Simulation summary

[r2SCAN+SOC] TiRu2AgAl2 (space group Cmmm): conventional cell volume (Z = 2) = 172.1 Å³